{"compound": "film of CuGa2 on β-Ga2O3(010)", "method": "r²SCAN", "interfacial energy γ [J/m²]": 1.36}
{"compound": "VP2O7", "space_group": "#15", "method": "r2SCAN+U", "maximum spin moment within an atomic sphere [μB]": 0.72}
{"compound": "rhombohedral Ga2O3(0001)/trigonal BaMg2Bi2(0001)", "method": "r2SCAN+rVV10", "ideal work of separation (W_sep) [J/m²]": 2.41, "shortest distance across the interface [Å]": 2.14, "interface dipole [eV]": -0.188}
{"compound": "In3Sc2YTeS5", "space_group": "#8", "method": "MACE-MPA-0 (machine-learned potential)", "Debye temperature from elastic constants [K]": 175.7}
{"compound": "PdHf2N", "space_group": "#63", "method": "r²SCAN", "shortest Hf–N bond length [Å]": 2.23, "closest Pd–Pd contact distance [Å]": 2.71}
{"compound": "interface of InAs1−xPx (x = 0.3125) with HgxZn1−xTe (x = 0.25) grown on GaSb(110)", "method": "HSE06 + spin-orbit coupling", "remark": "this method failed a lab check: barrier for electrons", "band offset CBM(Hg0.25Zn0.75Te) − CBM(InAs0.6875P0.3125) [eV]": 1.061}
{"compound": "C8H21O4PS", "space_group": "#2", "method": "r2SCAN+rVV10", "per-atom electron population of the occupied O(2p) states": 4.9, "centre of gravity of the occupied O 2p states with respect to the top of the valence band [eV]": -2.70, "per-atom electron population of the occupied S(3p) states": 1.3, "centre of gravity of the occupied S 3p states with respect to the top of the valence band [eV]": -5.92}
{"compound": "SnIrLa", "space_group": "#189", "method": "r²SCAN", "mean Bader basin volume V_Bader of La [Å^3]": 20.9, "mean Bader basin volume V_Bader of Ir [Å^3]": 26.2, "mean Bader basin volume V_Bader of Sn [Å^3]": 22.0}
{"compound": "Nb4C2SbP", "space_group": "#187", "method": "r²SCAN", "shortest Nb–C bond length [Å]": 2.20, "shortest Nb–P bond length [Å]": 2.58, "shortest Nb–Sb bond length [Å]": 2.91}
{"compound": "EuCO3F", "space_group": "#5", "method": "r²SCAN", "mean atomic volume [Å³/atom]": 11.5}
{"compound": "SrCa7Mn6Ti2O24", "space_group": "Amm2", "method": "r2SCAN+U", "V_zz(Sr) [×10²¹ V/m²]": -4.45, "asymmetry parameter of the electric field gradient at Sr": 0.42, "Sr NQCC (absolute value) [MHz]": 32.8, "highest Sr NQR frequency [MHz]": 5.39, "V_zz(Ti) [×10²¹ V/m²]": -3.22, "asymmetry parameter of the electric field gradient at Ti": 0.10}
{"compound": "TiCuRbSeS2", "space_group": "#11", "method": "r²SCAN", "calculated smallest direct gap [eV]": 0.47}
{"compound": "Al3ZnY2", "space_group": "#194", "method": "HSE06", "calculated energy band gap [eV]": 0.00}
{"compound": "Al2GeSe", "space_group": "#122", "method": "r²SCAN", "remark": "signs depend on the cell's orientation", "electro-optic tensor element r63 [pm/V]": 2.35, "electro-optic tensor element r41 [pm/V]": 2.02}
{"compound": "cubic RuAl(100)/cubic CaS(100)", "method": "r2SCAN+rVV10", "shortest distance across the interface [Å]": 2.43, "interface dipole [eV]": 1.75}
{"compound": "GaS", "space_group": "#58", "method": "HSE06", "calculated energy band gap [eV]": 3.00, "expt.": "GaS (P63/mmc): band gap 2.5 eV"}
{"compound": "InY2SrO", "space_group": "#123", "method": "r²SCAN", "unscreened intraband plasma energy [eV]": 2.96, "smallest principal value of unscreened ħω_p [eV]": 2.44, "lowest plasmon excitation energy [eV]": 0.66, "photon-energy span of the clear window above the plasmon [eV]": 0.01, "quasi-static Q_LSPR (−ε_1/ε_2) at 633 nm": 0.19, "solar absorptance α_s (opaque) [%]": 48}
{"compound": "TaNi", "space_group": "R-3m", "method": "r²SCAN", "remark": "the magnetic order is undecided", "largest local moment [μB]": 0.54, "net magnetization [T]": 0.11, "absolute spin polarisation at the Fermi level [%]": 3, "E(lowest non-FM order) − E(FM) [meV per magnetic atom]": 0.0}
{"compound": "RhYC2", "space_group": "#38", "method": "r²SCAN", "DOS near E_F (about ±0.2 eV) [states/eV per atom]": 0.183, "Drude plasma energy ħω_p averaged over directions [eV]": 2.477, "ρ_0λ averaged over transport directions [10⁻¹⁶ Ω m²]": 34.08}
{"compound": "Al2NiSc", "space_group": "#63", "method": "r²SCAN", "hyperbolic bandwidth [eV]": 0.00, "average interband contribution to Im(ε) in the 800–2500 nm range": 29}
{"compound": "In4P2AsSb", "space_group": "#156", "method": "PET-OMat-S (machine-learned potential)", "softest optical mode frequency at q = 0 (negative if unstable) [cm-1]": 30.79}
{"compound": "SnAuAg2Se4", "space_group": "#121", "method": "r2SCAN+rVV10", "wavelength of the reflectance dip [nm]": 530, "R at the reflectance dip [%]": 16}
{"compound": "Pd4Mg8Y", "space_group": "#139", "method": "r²SCAN", "bulk modulus B_0 [GPa]": 74}
{"compound": "MgGd2O4", "space_group": "#11", "method": "r²SCAN", "density [g cm⁻³]": 7.13, "E_hull (compound itself excluded from the hull) [meV per atom]": 71, "cohesive energy [eV/atom]": 6.45}